Simulation summary

With PET-OMat-S (machine-learned potential), we obtain for LaAu2ZnSi (I-4m2) a softest optical mode frequency at q = 0 (negative if unstable) of 34.77 cm⁻¹.
Calculations on a-La0.48Ti0.31Nb0.21O1.86 with r²SCAN+rVV10 (remark: a learned potential made the glass) yield a mass density (ρ) of 5.411 g/cm³, a Young's modulus E of 89.6 GPa, an average cation coordination number of 6.47, an average bond length of 2.257 Å and a ΔE_form of -3.48 eV atom⁻¹.
Calculations on Y2Te5 (Cmcm) with r²SCAN+rVV10 yield a wavelength of the dip in reflectivity of 520 nm and a reflectivity at the bottom of the spectral dip of 24 %.
With r²SCAN, we obtain for AgSrF6 (P-1) an atomic volume of 13.0 Å^3/atom.
Calculations on Tl4TeBrF (P21/m) with r²SCAN+rVV10 yield a principal EFG component Vzz at the Te site of 4.53 ×10²¹ V/m², a Te-site field-gradient asymmetry parameter of 0.15, a principal EFG component Vzz at the Br site of -2.91 ×10²¹ V/m², a Br-site field-gradient asymmetry parameter of 0.78, a Br NQCC (absolute value) of 21.7 MHz and a maximum bromine nuclear quadrupole resonance (NQR) frequency of 11.9 MHz.
With r²SCAN + SOC, we obtain for LiKCsH3 (P21/m) a spin-splitting energy ΔE (VB) of 0.00 meV, a k-linear spin-splitting coefficient of the valence band of 0.00 eV Å, a spin-orbit-induced spin splitting in the conduction band of 0.00 meV and a spin-splitting parameter α of the conduction band of 0.00 eV Å.
With r²SCAN, we obtain for La2MgRh4Bi3 (P-4m2) an average interband dielectric loss factor ε″ over the 800–2500 nm band of 30.
Calculations on PdMo (Pmma) with r²SCAN yield a Pd NQCC (absolute value) of 17.2 MHz and a maximum palladium nuclear quadrupole resonance (NQR) frequency of 5.13 MHz.